Computed values

LDA run on MgAgCu2 (P4/mmm) finished: unit cell volume (Z = 1) = 54.17 Å³, volume per atom = 13.54 Å³
PBE run on CuSbF8 (Cmme, no. 67) finished: unit cell volume (Z = 4) = 692.0 Å³, volume per atom = 17.30 Å³
r2SCAN run on CsCdAs (P4/nmm, no. 129) finished: volume of the unit cell (Z = 2) = 191.9 Å³
r2SCANh run on CuHg2InSe4 (Cm) finished: conventional cell volume = 428.3 Å³, number of formula units Z = 2
r2SCAN run on Zr2NiS (P21/m) finished: cell volume = 130.7 Å³, number of formula units Z = 2
r2SCAN run on Ba2BiNbO6 (Cmc2_1, no. 36) finished: volume of the conventional unit cell (Z = 4) = 787.2 Å³
r2SCAN run on Sc2RhO5 (R-3m, no. 166) finished: unit cell volume (hexagonal axes, Z = 3) = 330.5 Å³, volume per atom = 13.77 Å³
r2SCAN run on Zn2(PO4)(OH) (Pnnm) finished: unit cell volume (Z = 4) = 398.9 Å³, volume per atom = 11.08 Å³
PET-MAD-S 1.6+D3(BJ) (machine-learned potential) run on BiSbS3 (Cm) finished: unit cell volume = 751.0 Å³, number of formula units Z = 6
SevenNet-0+D3(BJ) (machine-learned potential) run on TaO2I (Cmcm, no. 63) finished: unit cell volume = 305.1 Å³, number of atoms in the cell = 16, volume per atom = 19.07 Å³
B3LYP run on MgB2Se4 (I4/m, no. 87) finished: unit cell volume (14 atoms) = 310.5 Å³
PBEsol run on FeCoPd2B2 (Fmm2, no. 42) finished: unit cell volume = 245.6 Å³, number of formula units Z = 4